- BaBeAsH in #129: DFT (r2SCAN) density 4.77 g/cm³, cohesive energy 3.49 eV/atom
- NaLi(BF4)2 in #14: r2SCAN0 net moment 0.0 μB per atom
- α-CdCrO4: r2SCAN+U density 4.41 g/cm³, energy above competing phases -130 meV/atom [expt.: density = 4.5 g/cm³ (orthorhombic, 298 K)]
- KBa2Bi3O9 in #164: DFT (r2SCAN) width of the clear window above the lowest plasmon 0.55 eV, width of the hyperbolic range of photon energy 0.00 eV, chroma C* 20, lightness L* 29, redness a* -7, yellowness b* -19
- CsMgBr3 in #221: r2SCAN+rVV10 volume 31 Å³ per atom
- luzonite Ga3AlAs4 in #215: GLLB-SC hole mass (harmonic mean over directions) 0.157 m_e
- RbPaO3 in #166: DFT (r2SCAN) density 5.92 g/cm³, energy above competing phases 215 meV/atom, cohesive energy 6.24 eV/atom
- TlTeO2F in #8: DFT (r2SCAN) density 6.31 g/cm³, energy above competing phases 95 meV/atom, cohesive energy 3.48 eV/atom
- K2Sr3O4 in #166: DFT (r2SCAN) density 3.44 g/cm³, energy above competing phases 62 meV/atom, cohesive energy 4.36 eV/atom, states at Fermi level 0.09 per eV per atom
- Ca2Re2Si2B in #139: DFT (r2SCAN) energy of formation -0.4 eV per atom
- CaAl2Si2O8 in #165: DFT (r2SCAN) density 2.77 g/cm³, energy above competing phases 0 meV/atom, cohesive energy 6.43 eV/atom [expt.: CaAl2Si2O8 (anorthite, P-1): density = 2.76 g/cm³ (298 K, X-ray)]
- zinc-blende CdTe, uniaxially strained by -3% along [001]: PET-OMat-S (machine-learned potential) energy relative to the unstrained cell 2.064 meV/atom, uniaxial stress, positive in tension -0.624 GPa